Computed values

1. MgCd4Se5 (I-4), V on Mg's site: r2SCAN+rVV10 with HSE06 band edges PL band width W(300 K) for hole capture by the 0 state 0.31 eV
2. UCa2Rb3Te6 (C2/m, monoclinic): r2SCAN+rVV10 absolute value of the spin moment μ_S at the U site (SOC included) 1.52 μ_B
3. Ge2Si (I4/mmm, tetragonal): AM05 DOS within ~0.2 eV of E_F 0.434 states/eV per atom, mean Fermi speed 11.67 10⁵ m/s
4. In2TaBr6 (P-1): r2SCAN+rVV10 shifted to the HSE06 gap calculated onset energy in excess of the band gap E_g 0.19 eV, direct optical absorption onset E_onset at 10 μm⁻¹ 2.44 eV, direct-transition absorption coefficient α(589 nm) 0.00 per μm, maximum theoretical PV efficiency for a 0.5-micrometer-thick absorber (direct absorption only) 15.6 %
5. Ga2Ca2O5 (Ima2, orthorhombic): r2SCAN meta-GGA (remark: without LO-TO splitting) highest Γ-point phonon frequency 754 cm⁻¹
6. PtK2Te2 (Immm, orthorhombic): r2SCAN+rVV10 valence-band separation E_v1 − E_v2 0.14 eV
7. HP-bismuth trioxide (P31c, trigonal): r2SCAN meta-GGA convex hull distance ΔE_hull 35 meV atom⁻¹, cohesive energy E_c 3.87 eV/atom, crystal density 9.64 g cm⁻³, formation energy E_f calculated with spin–orbit coupling (SOC) -1.076 eV/atom; vs measured: Bi2O3 (monoclinic, P21/c): cohesive energy = 3.573 eV per atom (0 K), formation enthalpy = -574 kJ/mol (298 K); Bi2O3 (α, P21/c): density = 9.39 g/cm³
8. SnCu4Y (F-43m, cubic): r2SCAN meta-GGA ε″ (interband, 3 eV) 12, ε″ (interband, 5 eV) 9.2
9. Fd-3m La2Sn2O7(100) on P4/mmm TlAlF4(001): r2SCAN+rVV10 ideal work of separation 0.92 J/m2, shortest nearest-neighbour distance across the interface 2.18 Å, dipole potential step across the interface 1.22 eV
10. Al4AuPdCa2 (Amm2, orthorhombic): r2SCAN meta-GGA shear modulus G 41.7 GPa, Young's modulus 102 GPa, Poisson's ratio σ 0.23, crystal density 5.08 g cm⁻³, bulk modulus (K) 57.2 GPa, universal anisotropy index (5G_V/G_R + K_V/K_R − 6) 0.84
11. TaCoLaBaO6 (Cm, monoclinic): r2SCAN+U shifted to the HSE06 gap refractive index along the b axis at 589 nm 2.16, index of refraction at 58° to the a-axis for a wavelength of 589 nm 2.16, n(589 nm) at 22° from c 2.18
12. SnGeS2Se2 (Cm, monoclinic), +2% biaxial strain parallel to (100): rev-vdW-DF2 (remark: doubtful: the gap is so narrow that the bands may be inverted) hole effective mass m_h* harmonically averaged over directions 0.539 m_0
13. Sn7Ti3O20 (Cmmm, orthorhombic), Sn-on-Ti antisite, Wyck. 2a, frac. coords. 0 0 0, most defect-favoring growth limit: r2SCAN with HSE06 band edges (remark: Its formation energy is below zero at every Fermi level, so either the crystal takes up this defect in bulk, or a competing phase that would limit it isn't listed) formation energy with the Fermi level at midgap -0.25 eV
14. InAlP2 (P-4m2): r2SCAN meta-GGA (remark: signs depend on the cell's orientation) lattice-mediated part of the Pockels coefficient r51 -0.29 pm/V, lattice-mediated part of the Pockels coefficient r13 -0.48 pm/V
15. RhAsS4 (C2/m, monoclinic): r2SCAN+rVV10 calculated band gap 0.90 eV
16. Cu2CoSc5 (Pbam, orthorhombic): r2SCAN meta-GGA occupation n_3d per Sc atom 1.9, DOS-weighted average of E − E_F over occupied Sc 3d states -1.53 eV, occupation n_3d per Co atom 8.0, DOS-weighted average of E − E_F over occupied Co 3d states -1.81 eV, occupation n_3d per Cu atom 9.7, DOS-weighted average of E − E_F over occupied Cu 3d states -3.31 eV